When KSrF3 in Pmmn is calculated with r²SCAN, the d_NN(Sr–F) is 2.35 Å and the d_NN(K–F) is 2.52 Å. We ran r²SCAN on KLiTiF6 in P312 and found that its d_NN(Ti–F) is 1.87 Å, its d_NN(Li–F) is 2.02 Å and its d_NN(K–F) is 2.65 Å. We ran r2SCAN+U on Tl2NiCrF6 in I4/mmm and found that its d_NN(Cr–F) is 1.98 Å, its d_NN(Ni–F) is 2.03 Å and its d_NN(Tl–F) is 2.92 Å. We ran r²SCAN on Ca2PuO6 in Pnnm and found that its d_NN(Pu–O) is 1.93 Å and its d_NN(Ca–O) is 2.30 Å. When Zr3Ga4 in Cmcm is calculated with r²SCAN, the closest Ga–Ga contact distance is 2.46 Å and the d_NN(Zr–Ga) is 2.74 Å. We ran r²SCAN on SrCu9Ga4 in I4/mcm and found that its closest Cu–Cu contact distance is 2.48 Å, its d_NN(Cu–Ga) is 2.48 Å and its d_NN(Sr–Ga) is 3.39 Å. We ran r²SCAN on Ba6Mg7H26 in Immm and found that its d_NN(Mg–H) is 1.90 Å and its d_NN(Ba–H) is 2.62 Å. We ran r²SCAN on Ho2Cu2O5 in Pna21 and found that its d_NN(Cu–O) is 1.92 Å and its d_NN(Ho–O) is 2.20 Å. When RbHg2NpBr8 in P-1 is calculated with r2SCAN+rVV10, the d_NN(Hg–Br) is 2.52 Å, the d_NN(Np–Br) is 2.87 Å and the d_NN(Rb–Br) is 3.45 Å. We ran r²SCAN on YAm4N5 in I4/m and found that its d_NN(Am–N) is 2.48 Å and its d_NN(Y–N) is 2.48 Å. We ran r2SCAN+rVV10 on MgHgBr4 in R-3m and found that its d_NN(Mg–Br) is 2.70 Å and its d_NN(Hg–Br) is 2.81 Å. We ran r2SCAN+rVV10 on Rb2LiSbCl6 in Fm-3m and found that its d_NN(Li–Cl) is 2.51 Å, its d_NN(Sb–Cl) is 2.63 Å and its d_NN(Rb–Cl) is 3.64 Å.